Computed values

1. ScI₃ (space group No. 63): rVV10 volume of the unit cell 591.2 Å³, number of atoms in the cell 16
2. Ru₂Mg₂SiB (space group No. 22): r2SCAN cell volume (Z = 8) 712.3 Å³, volume per atom 14.84 Å³
3. cubic K₂SiF₆: PET-OMat-S (machine-learned potential) conventional cell volume (36 atoms) 563.4 Å³
4. NbPb₂LaO₆ (space group No. 123): r2SCAN conventional cell volume 162.2 Å³, number of atoms in the cell 10, volume per atom 16.22 Å³
5. ε-ZrH₂ (space group No. 139): PBEsol cell volume V (Z = 2) 53.56 Å³, volume per atom 8.927 Å³
6. RuFeHfSr₃O₉ (space group No. 156): PBEsol volume of the unit cell (15 atoms) 180.4 Å³, volume per atom 12.03 Å³
7. Sr₄GeS₅ (space group No. 139): PBEsol unit cell volume (Z = 2) 506.2 Å³, volume per atom 25.31 Å³
8. ZnHg₂Te₃ (space group No. 36): r2SCAN cell volume 789.6 Å³, number of atoms in the cell 24, volume per atom 32.90 Å³
9. BiScSr₂O₆ (space group No. 123): PBE volume of the conventional unit cell 147.5 Å³, number of atoms in the cell 10
10. La₃Ba₅As₆ (space group No. 1): r2SCAN conventional cell volume (Z = 1) 457.7 Å³
11. NaPrGeS4 (space group P21/m): r2SCAN cell volume V (Z = 2) 340.3 Å³
12. Y6ZnAg (space group I4/mmm): LDA unit cell volume 409.0 Å³, number of atoms in the cell 16
13. 4H-Cu (space group P63/mmc): r2SCAN unit cell volume (4 atoms) 45.91 Å³
14. HfYP₂ (space group No. 166): r2SCAN conventional cell volume (hexagonal axes, 12 atoms) 240.6 Å³, volume per atom 20.05 Å³
15. Ag₂MgGeTe₄ (space group No. 121): SCAN unit cell volume 502.4 Å³, number of formula units Z 2, volume per atom 31.40 Å³
16. ZrTi4VN6 (space group P3m1): optPBE-vdW unit cell volume (Z = 1) 119.4 Å³, volume per atom 9.950 Å³